With PET-MAD-S 1.6 (machine-learned potential), we obtain for AlAsInP (space group P3m1) (+4.5% shear deformation between [1-100] and [0001]) an E_strain of 4.114 meV per atom and a shearing stress of 1.245 GPa. Calculations on cubic BAs (space group F-43m) (+0.8% uniaxial strain along [110]) with GGA-PBEsol yield an E_strain of 0.801 meV per atom and an axial stress under uniaxial loading (tensile positive) of 2.394 GPa. Calculations on beta-erbium dihydride (space group Fm-3m) (+2% (110) biaxial strain, out-of-plane dimension fixed) with SevenNet-0 (machine-learned potential) yield an E_strain of 5.169 meV per atom and a mean biaxial stress (tension positive) of 3.626 GPa. With GGA-PBEsol, we obtain for AsHgSb (space group P3m1) ((0001) in-plane biaxial strain of +1%) (remark: doubtful) an E_strain of 1.077 meV per atom. Calculations on Sc2GeO5 (space group C2/c) (-2% uniaxial strain along [010]) with r²SCAN yield an E_strain of 3.031 meV per atom and an axial stress under uniaxial loading (tensile positive) of -3.801 GPa. Calculations on Ni3AgSn2Sb (nickel silver tin antimonide) (space group Cm) ((100) in-plane biaxial strain of +3%) with MACE-MPA-0 (machine-learned potential) yield an E_strain of 11.29 meV per atom and a mean biaxial stress (tension positive) of 3.257 GPa. Calculations on Mg6S2SeTe3 (space group P31m) ((0001) in-plane biaxial strain of +1%) with r²SCAN+D4 yield an E_strain of 1.310 meV per atom and a mean biaxial stress (tension positive) of 0.758 GPa. Calculations on CdZnSe2 (cadmium zinc selenide) (space group P-4m2) ((001) in-plane biaxial strain of -1%) with GGA-PBEsol yield an E_strain of 1.084 meV per atom and a mean biaxial stress (tension positive) of -0.596 GPa.